Computed values

1. Bi2 La6 Sb3 Se1 [C2/m]: r²SCAN+rVV10 heat of formation -1.57 eV per atom